When rhombohedral Pt₃Cd₂Si in R-3m is calculated with DFT (PBEsol), the unit cell volume (hexagonal axes, 18 atoms) is 294.4 Å³.
We ran r2SCAN meta-GGA on trigonal SnCd₂As₂ in P-3m1 and found that its unit cell volume is 122.6 Å³, its number of atoms in the cell is 5 and its volume per atom is 24.52 Å³.
We ran DFT (PBEsol) on tetragonal AgO in P4₂/mmc and found that its unit cell volume is 57.16 Å³ and its number of atoms in the cell is 4.
We ran EAM (force field) on rhombohedral Al₂AgCo₂ in R-3m (remark: doubtful: it relaxed to a cell whose proportions differ from the given one's by over 8%) and found that its unit cell volume (hexagonal axes, 15 atoms) is 217.6 Å³.
We ran r2SCAN+U+rVV10 on orthorhombic TiRb₂CsCl₆ in Pmmn and found that its conventional cell volume (20 atoms) is 709.6 Å³.
When rhombohedral Fe₅Ta₃ in R32 is calculated with DFT (PBEsol), the volume of the unit cell (hexagonal axes) is 315.4 Å³ and the number of atoms in the cell is 24.
We ran DFT (PBEsol) on tetragonal NbTaC₂ in P4/mmm and found that its unit cell volume is 43.92 Å³ and its number of formula units Z is 1.
We ran DFT-LDA on triclinic Bi₂ScSbS₆ in P1 and found that its cell volume V (Z = 2) is 498.6 Å³ and its volume per atom is 24.93 Å³.
When MoCrO5S in Pm is calculated with r2SCAN+rVV10, the unit cell volume is 133.5 Å³ and the number of atoms in the cell is 8.
We ran r2SCAN meta-GGA on tetragonal CrMnNaTe₂ in P-4m2 and found that its volume of the conventional unit cell is 150.1 Å³ and its number of formula units Z is 1.
We ran r2SCAN meta-GGA on tetragonal Al₃NiCoRu in P4mm and found that its cell volume is 72.96 Å³ and its number of atoms in the cell is 6.
We ran r2SCAN+rVV10 on CsAuF3 in I4/mmm and found that its cell volume (Z = 4) is 393.2 Å³.
We ran r2SCAN meta-GGA on La2O2(O2) in C2/m and found that its unit cell volume is 186.1 Å³ and its number of atoms in the cell is 12.
When tetragonal ordered Sc₀.₈In₀.₂N in I4/m is calculated with r2SCAN meta-GGA, the volume of the conventional unit cell (20 atoms) is 234.3 Å³.
When monoclinic GaCuSiO₄ in C2/m is calculated with r2SCAN meta-GGA, the unit cell volume (Z = 4) is 285.2 Å³.
When orthorhombic V₂CaO₆ in Pbcn is calculated with r2SCAN+U, the conventional cell volume is 405.7 Å³, the number of atoms in the cell is 36 and the volume per atom is 11.27 Å³.
When ZnRh in Pm-3m is calculated with r2SCAN meta-GGA, the unit cell volume (2 atoms) is 26.99 Å³.
When AgZnPO4 in I-4 is calculated with HSE06 hybrid DFT, the cell volume (Z = 2) is 202.4 Å³.
When orthorhombic InLiTeS in I2₁2₁2₁ is calculated with r2SCAN+rVV10, the unit cell volume (Z = 4) is 433.3 Å³.
We ran r2SCAN meta-GGA on hexagonal RuSc₆Se₂ in P-62m and found that its unit cell volume is 181.0 Å³, its number of atoms in the cell is 9 and its volume per atom is 20.11 Å³.
When tetragonal BiYS in P4/nmm is calculated with r2SCAN meta-GGA, the unit cell volume is 153.5 Å³ and the number of formula units Z is 2.
When orthorhombic CrTi₃N₄ in Cmmm is calculated with DFT (PBEsol), the unit-cell volume is 144.6 Å³, the number of atoms in the cell is 16 and the volume per atom is 9.038 Å³.
When trigonal Fe₈WTaSc₂ in P3m1 is calculated with r2SCAN meta-GGA, the volume of the unit cell is 165.8 Å³, the number of formula units Z is 1 and the volume per atom is 13.82 Å³.
When orthorhombic Ga₃PSb₂ in Imm2 is calculated with PET-OMat-S (machine-learned potential), the unit-cell volume (Z = 2) is 319.8 Å³ and the volume per atom is 26.65 Å³.
We ran DFT (PBEsol) on InGaSeS in Pm and found that its conventional cell volume is 225.5 Å³ and its number of formula units Z is 2.
When monoclinic InAlGa₂N₂As₂ in Pm is calculated with vdW-DF-cx, the unit-cell volume is 140.9 Å³, the number of formula units Z is 1 and the volume per atom is 17.61 Å³.
We ran DFT (PBE) on delafossite-type TaCuN₂ and found that its cell volume V (hexagonal axes) is 151.7 Å³ and its number of atoms in the cell is 12.
We ran r2SCAN meta-GGA on monoclinic Ni₅Hf₂N in Pm and found that its volume of the conventional unit cell is 385.3 Å³ and its number of formula units Z is 4.
We ran MS-PBEl on tetragonal ordered Cd₀.₂₅Hg₀.₇₅Te in I-42m and found that its unit cell volume is 564.6 Å³ and its number of atoms in the cell is 16.
We ran DFT (PBEsol) on V3Ta2NbC6 in P4mm and found that its unit cell volume is 120.1 Å³, its number of atoms in the cell is 12 and its volume per atom is 10.01 Å³.
We ran r2SCAN meta-GGA on ZrCu3 in P63/mmc and found that its unit-cell volume is 115.7 Å³ and its number of atoms in the cell is 8.
When hexagonal Li₂Ba₂SbBi in P-6m2 is calculated with HSE06 hybrid DFT, the unit cell volume is 195.3 Å³ and the number of formula units Z is 1.